Computed values

We ran r2SCAN meta-GGA on GaZnLa (P63mc) and found that its conventional cell volume is 139.0 Å³, its number of atoms in the cell is 6 and its volume per atom is 23.16 Å³.
We ran r²SCAN+D3(BJ) on ZrW3S5Te3 (P3m1) and found that its conventional cell volume (12 atoms) is 254.5 Å³.